Calculated properties

compound & space group & case & method & result \\
\hline
RuCuAl & I4mm & - & PET-OMat-S (machine-learned potential) & lowest q = 0 optical phonon frequency ν$_{opt}$ (minus sign if imaginary) 180.3 cm^-1 \\
L12 scandium trialuminide & - & external pressure of 5 GPa & GGA-PBEsol & D(E) averaged from about 0.2 eV below to about 0.2 eV above E$_{F}$ 0.294 states/eV per atom; average band velocity magnitude at E$_{F}$ 7.835 10⁵ m/s; directionally averaged bare plasma frequency 5.880 eV; bulk resistivity × MFP, directional mean 12.77 10⁻¹⁶ Ω m² \\
zinc-blende SiGe & F-43m & - & PET-OMat-S (machine-learned potential) & Tr(κ$_{L}$)/3 at room temperature 112.8 W/mK; isotopically pure lattice thermal conductivity κ$_{pure}$ at room temperature, averaged over x, y and z 158.1 W/mK \\
trigonal C$_{2}$HfSi & P3m1 & - & revTPSS & hole effective mass (harmonic mean over directions) 0.804 m0 \\
Cs2Sn2Se2S3 & P-43m & - & DD-r2SCANH with spin-orbit coupling & computed bandgap 3.81 eV \\
KFeBr4 & I-4, No. 82 & - & r2SCAN+U & computed lowest direct bandgap 2.30 eV \\
orthorhombic lithium zinc gold sulfide LiZnAuS$_{2}$ & Pccm & - & r2SCAN+rVV10 & density 5.18 g/cc; formation energy ΔE$_{cp}$ relative to the most competing phases 128 meV atom⁻¹; cohesive energy 3.39 eV atom⁻¹ \\
Cu2SiTe3 & Cc & - & r²SCAN & computed bandgap 0.41 eV \\